Calculated properties

Crystal & Symmetry & Case & Functional & Remark & Result \\
\hline
tetragonal ScTiRh & No. 129 & - & PBEsol & - & lowest ω_opt(Γ) (< 0 if imaginary) 76.20 cm^-1 \\
ZrCuSiAs-type LaZnAsO & P4/nmm & Se on As's site, in the growth that favours it most & r2SCAN with HSE06 band edges & - & E_form at the VBM (q = +1) -0.27 eV; E_form at the VBM (q = 0) 1.04 eV \\
orthorhombic Hf3ZrN & No. 71 & - & r2SCAN & - & small-sphere absorption in water over the 400–700 nm range 18 μm²/μm³; small-sphere absorption in water over the 700–1350 nm range 5.3 μm²/μm³ \\
Ag2CdSnSeS3 & Cm & - & r2SCAN+rVV10 shifted to the HSE06 gap & - & refractive index extrapolated to infinite wavelength 2.61; clamped-ion dielectric permittivity ε(∞) 6.81; n(589 nm) 2.75; Δn (long-wavelength limit) 0.104; Δn at 589 nm 0.285; direct absorption edge (α = 1 μm⁻¹) 1.19 eV \\
monoclinic HfTiIr2As2 & No. 6 & - & r2SCAN & - & ΔE_hull 9 meV atom⁻¹; atomization energy per atom 6.15 eV atom⁻¹; mass density 11.69 g cm⁻³; formation energy with SOC -0.967 eV atom⁻¹ \\
C4H9N3O6 & P1 & - & r2SCAN+rVV10 & - & per-atom electron population of the occupied C(2p) states 2.3; C 2p-band center vs. VBM (occupied states) -5.20 eV; per-atom electron population of the occupied H(1s) states 0.5; H 1s-band center vs. VBM (occupied states) -6.33 eV; per-atom electron population of the occupied O(2p) states 4.6; O 2p-band center vs. VBM (occupied states) -3.04 eV \\
Ti4Nb3 & P21/m & - & r2SCAN & - & average partial charge on titanium by Bader partitioning 0.51 e; average partial charge on niobium by Bader partitioning -0.68 e \\
tetragonal NbAs & No. 109 & dilute Sn solute & r2SCAN & it replaces As & solution enthalpy at the solid solubility limit 1.17 eV; volume change ΔV 7.8 Å³ per solute atom \\